{"formula": "TiMo3", "sg": "P4/mmm, No. 123", "xc": "PET-OMAD-S (machine-learned potential)", "volume of the conventional unit cell [Å³]": 61.15, "number of atoms in the cell": 4}
{"formula": "Th2CPo", "sg": "R-3m, No. 166", "xc": "r2SCAN+rVV10", "volume of the conventional unit cell (hexagonal axes) [Å³]": 306.6, "number of formula units Z": 3, "volume per atom [Å³]": 25.55}
{"formula": "monoclinic Cu2GeS3", "sg": "Cc", "xc": "PBE+D3", "volume of the conventional unit cell [Å³]": 434.6, "number of formula units Z": 4}
{"formula": "TiMn2Pt9", "sg": "P4/mmm", "xc": "DFT-r2SCAN", "volume of the conventional unit cell [Å³]": 179.9, "number of atoms in the cell": 12}
{"formula": "Ge4SSe3", "sg": "P4/mmm", "xc": "DFT (LDA)", "volume of the conventional unit cell [Å³]": 164.6, "number of formula units Z": 1, "volume per atom [Å³]": 20.58}
{"formula": "CsBeUSe3", "sg": "Cmcm, No. 63", "xc": "r2SCAN+rVV10", "volume of the conventional unit cell [Å³]": 723.6, "number of formula units Z": 4}
{"formula": "Hg4Zn3BeSe8", "sg": "P-4, No. 81", "xc": "r2SCAN+rVV10", "volume of the conventional unit cell [Å³]": 392.8, "number of formula units Z": 1}
{"formula": "ScInGa2N4", "sg": "Pm, No. 6", "xc": "DFT-PBE", "volume of the conventional unit cell (8 atoms) [Å³]": 107.5}